Simulation summary

Crystal & Space group & System & Theory & Remark & Result \\
\hline
Y$_{2}$NiB$_{4}$O$_{10}$ & #14 & - & r²SCAN+U & - & Ni magnetic moment 1.67 Bohr magnetons \\
SrCaIrRh$_{3}$ & #160 & +3% biaxial strain in (11-20), no Poisson relaxation & PET-MAD-S 1.6 (machine-learned potential) & - & strain energy per atom 28.63 meV/atom; direction-averaged in-plane stress σ$_{ip}$ (positive for tension) 7.629 GPa \\
BiScO$_{3}$ & #161 & lead-for-bismuth substitution & HSE06 & - & (+1/−1) thermodynamic transition level above the valence band edge 1.23 eV; (+1/−1) thermodynamic transition level below the conduction band edge 3.06 eV \\
Ni$_{2}$TiO$_{4}$ & #227 & - & r²SCAN+U & - & average electron effective mass 2.50 m_0 \\
Na$_{3}$BiSiO$_{4}$(CO$_{3}$) & #11 & - & r²SCAN shifted to the HSE06 gap & - & lowest photon energy with direct absorption coefficient α$_{dir}$ ≥ 1 μm⁻¹ 4.69 eV; calculated blueshift of the absorption onset from the bandgap 0.20 eV; lowest photon energy with direct absorption coefficient α$_{dir}$ ≥ 10 μm⁻¹ 5.08 eV; linear absorption coefficient (direct transitions, 589 nm) 0.00 per μm; maximum theoretical PV efficiency for a 0.5-micrometer-thick absorber (direct absorption only) 0.0 % \\
K$_{2}$Sb$_{4}$O$_{11}$ & #12 & - & HSE06 & - & calculated band gap 3.88 eV \\
Ho4Ir7Ge6 & Im-3m & - & r²SCAN & - & wavelength of the dip in reflectivity 400 nm; reflectivity at the bottom of the spectral dip 47 % \\
Bi$_{9}$Sb & #8 & - & r²SCAN+rVV10 & - & bare plasma frequency ω$_{pl}$ 1.81 eV; root mean square (RMS) electron velocity on the Fermi surface 7.56 ×10⁵ m/s; product of electrical resistivity ρ and carrier mean free path λ 119 ×10⁻¹⁶ Ω m²; smallest intraband plasma frequency 1.74 eV; ħω_p (max) 1.87 eV; figure of merit ρλ along the optimal transport axis 113 ×10⁻¹⁶ Ω m² \\
AgPtO2 & P2/m & O vacancy, site 2m at 0.27 0 0.37, in equilibrium with the phases into which the crystal would decompose & r²SCAN with HSE06 band edges & - & formation energy E$_{f}$ of the defect with charge 0 for a Fermi level at the top of the valence band 1.27 eV; formation energy E$_{f}$ of the defect with charge -1 for a Fermi level at the top of the valence band 2.29 eV; formation energy E$_{f}$ of the defect with charge -2 for a Fermi level at the top of the valence band 3.85 eV \\
alpha-quartz-type GaAsO$_{4}$ & #152 & chlorine-for-oxygen substitution, Wyckoff position 6c at (0.1, 0.7, 0.79), growth conditions giving the defect its lowest formation energy & r²SCAN with HSE06 band edges & - & formation energy with the Fermi level at midgap 1.13 eV \\
Y$_{3}$Si$_{4}$ & #63 & - & r²SCAN+rVV10 & - & bulk modulus 81 GPa \\
BaIn$_{2}$P$_{2}$ & #11 & - & r²SCAN + SOC & - & valence-band spin splitting Δ$_{v}$ 0.00 meV; valence-band linear Rashba/Dresselhaus spin-splitting coefficient 0.00 eV Å; spin-splitting energy ΔE (CB) 0.00 meV; coefficient α of the linear-in-k spin splitting in the conduction band 0.00 eV Å \\
ZrAuZn2 & Fm-3m & on the lattice of TiAuZn2 & HSE06 & - & calculated band gap 0.00 eV \\
KH2N & Cm & - & HISS+SOC & - & Γ-point frequency of the computational cell's topmost phonon branch 3593 cm⁻¹ \\
MgAg$_{3}$B & #194 & - & LAK & - & mean density of states in a window of roughly ±0.2 eV centred on E$_{F}$ 0.146 states/eV per atom \\
Nb$_{2}$Mn$_{3}$Ru & #194 & - & r²SCAN & - & bare plasma frequency ω$_{pl}$ 1.68 eV; root mean square (RMS) electron velocity on the Fermi surface 1.40 ×10⁵ m/s; product of electrical resistivity ρ and carrier mean free path λ 26.4 ×10⁻¹⁶ Ω m²; smallest intraband plasma frequency 1.64 eV; ħω_p (max) 1.69 eV; figure of merit ρλ along the optimal transport axis 26.2 ×10⁻¹⁶ Ω m² \\
Sr$_{3}$V$_{2}$O$_{8}$(0001) (R-3m) on top of SiO$_{2}$(10-10) (P3$_{2}$21) & - & - & r²SCAN+rVV10 & - & shortest distance across the interface 1.68 Å \\
SrCoSi & P4/nmm & - & r²SCAN & - & mean density of states in a window of roughly ±0.2 eV centred on E$_{F}$ 0.521 states/eV per atom; free-carrier plasma energy averaged over all directions 3.291 eV; ħω_p,ab 3.166 eV; c-axis unscreened plasma energy 3.526 eV; direction-averaged resistivity scaling figure of merit (ρ$_{0λ}$) 20.90 10⁻¹⁶ Ω m²; bulk resistivity × MFP, basal plane 21.78 10⁻¹⁶ Ω m² \\
L12 Ni$_{3}$Pd & - & - & HSE06 & - & lowest ω$_{opt}$(Γ) (< 0 if imaginary) 152.7 cm⁻¹ \\
Co$_{2}$Al$_{3}$ & #164 & - & MACE-MPA-0 (machine-learned potential) & - & c$_{44}$ 78.12 GPa; ν$_{H}$ 0.260; isotropic aggregate V$_{P}$ 7.048 km s⁻¹; polycrystalline transverse sound velocity 4.014 km s⁻¹; Debye temperature (elastic) 555.3 K \\
ZnInCrSe$_{4}$ & #74 & - & r²SCAN & - & formation energy relative to the convex hull 43 meV/atom; cohesive energy of the solid 3.26 eV per atom; density 5.68 g/cm^3 \\
Ru(0001) on a Ca-terminated CaZrO$_{3}$(010) substrate & - & - & r²SCAN+rVV10 with HSE06 band edges & - & electron barrier height 2.11 eV \\
ScTiN$_{2}$ & #166 & - & r²SCAN & - & bulk resistivity × MFP, basal plane 9.671 10⁻¹⁶ Ω m²; bulk resistivity × MFP, c direction 9.867 10⁻¹⁶ Ω m² \\
Mg$_{3}$ZnO$_{4}$ & #47 & - & PBEsol & without LO-TO splitting & highest Γ-point phonon frequency 565 cm⁻¹ \\